Computed values

We ran PBE+D3(BJ) on ZnIn2TeSe3 (space group Cm) and found that its conventional cell volume (Z = 2) is 406.6 Å³ and its volume per atom is 29.04 Å³.
We ran r²SCAN+rVV10 on the Sr-Ac-Bi compound SrAc2Bi9 (space group P4/mmm) and found that its conventional cell volume (Z = 1) is 385.9 Å³ and its volume per atom is 32.16 Å³.
We ran r2SCAN on Hf2MnB2 (space group P4/mbm) and found that its conventional cell volume is 122.9 Å³ and its number of formula units Z is 2.
We ran vdW-DF3-opt2 on the gadolinium silicide Gd5Si3 (space group P6_3/mcm) and found that its conventional cell volume is 399.4 Å³ and its number of formula units Z is 2.
We ran r2SCAN on the Pd-Ag-Sn compound Pd2AgSn6 (space group C2/m) and found that its conventional cell volume is 413.6 Å³, its number of formula units Z is 2 and its volume per atom is 22.98 Å³.
When the magnesium rhodium hydride Mg2RhH2 (space group I4/mmm) is calculated with r2SCAN, the conventional cell volume is 114.9 Å³ and the number of atoms in the cell is 10.
When the strontium molybdenum oxide Sr3MoO6 (space group R-3) is calculated with r2SCAN, the conventional cell volume (hexagonal axes, 60 atoms) is 955.8 Å³ and the volume per atom is 15.93 Å³.
When the Pt-Cu compound PtCu (space group Pmc2_1) is calculated with r2SCAN, the conventional cell volume (12 atoms) is 162.3 Å³.
When the silver scandium indium bromide Ag2ScInBr6 (space group R3) is calculated with PET-MAD-S 1.6 (machine-learned potential), the conventional cell volume (hexagonal axes) is 895.3 Å³ and the number of atoms in the cell is 30.
When the La-Mn-Al compound LaMnAl4 (space group Pmma) is calculated with PBE, the conventional cell volume (12 atoms) is 226.4 Å³.
When the titanium vanadium carbide Ti5VC4 (space group C2/m) is calculated with r2SCAN, the conventional cell volume (20 atoms) is 234.6 Å³.
We ran r2SCAN on the V-Ni-Cu-Ga compound V4Ni12Cu3Ga (space group P2_1/m) and found that its conventional cell volume is 444.0 Å³ and its number of atoms in the cell is 40.
When the magnesium niobium nitride Mg2NbN3 (space group C2/m) is calculated with r2SCAN, the conventional cell volume is 249.8 Å³ and the number of atoms in the cell is 24.
When AgInSe2 (AISe) (space group R-3m) is calculated with r²SCAN+D3(BJ), the conventional cell volume (hexagonal axes) is 265.2 Å³ and the number of formula units Z is 3.
We ran r²SCAN+U+rVV10 on Ni(BF4)F (space group Pnma) and found that its conventional cell volume is 316.1 Å³ and its number of atoms in the cell is 28.
When Sr2CaGa2 (space group R-3m) is calculated with r2SCAN, the conventional cell volume (hexagonal axes) is 458.0 Å³ and the number of formula units Z is 3.
We ran r2SCAN on Cs4Pb4I3Cl9 (space group Pm) and found that its conventional cell volume is 747.9 Å³, its number of formula units Z is 1 and its volume per atom is 37.40 Å³.
We ran r2SCAN on LaCdPO (space group R-3m) and found that its conventional cell volume (hexagonal axes) is 490.0 Å³ and its number of atoms in the cell is 24.
When the Ti-Ni-Sn compound TiNi2Sn (space group Fm-3m) is calculated with r2SCAN, the conventional cell volume (16 atoms) is 223.7 Å³ and the volume per atom is 13.98 Å³.
We ran PBEsol on YIrPO (space group P4/nmm) and found that its conventional cell volume (Z = 2) is 121.6 Å³ and its volume per atom is 15.20 Å³.
We ran PBEsol on Mo4Mn5CrCo2 (space group C2/m) and found that its conventional cell volume (Z = 2) is 286.7 Å³ and its volume per atom is 11.94 Å³.
When the copper manganese indium sulfide CuMn2InS4 (space group I-42m) is calculated with SevenNet-0 (machine-learned potential), the conventional cell volume is 348.5 Å³, the number of formula units Z is 2 and the volume per atom is 21.78 Å³.
When CdSnO3 (cadmium metastannate) (space group C2/m) is calculated with PBE, the conventional cell volume (Z = 4) is 289.2 Å³.
We ran r²SCAN+rVV10 on tsumoite (bismuth monotelluride) and found that its conventional cell volume (Z = 6) is 421.2 Å³.
When K2HgCdF6 (space group P21/c) is calculated with r2SCAN, the conventional cell volume is 333.8 Å³ and the number of formula units Z is 2.
We ran r2SCAN on the Hf-Ni-Cu compound HfNiCu (space group Cmcm) and found that its conventional cell volume is 172.6 Å³ and its number of formula units Z is 4.
We ran PBEsol on Hg2Zn2S3Se (space group P3m1) and found that its conventional cell volume is 183.8 Å³ and its number of formula units Z is 1.
We ran r2SCAN on cubic SrMoO3 (space group Pm-3m) and found that its conventional cell volume is 63.35 Å³ and its number of formula units Z is 1.
When the titanium molybdenum nitride TiMoN (space group P4/nmm) is calculated with PBEsol, the conventional cell volume (6 atoms) is 69.65 Å³.
When NaH3Se2O6 (sodium trihydrogen selenite) (space group P2_1/c) is calculated with PBEsol, the conventional cell volume is 282.0 Å³ and the number of formula units Z is 2.
We ran LDA on the zirconium titanium tin sulfide ZrTiSn2S8 (space group P2) and found that its conventional cell volume is 247.8 Å³ and its number of formula units Z is 1.
We ran PBE+D3(BJ) on Ga2Se3 (gallium sesquiselenide) (space group R-3m) and found that its conventional cell volume (hexagonal axes) is 317.5 Å³ and its number of atoms in the cell is 15.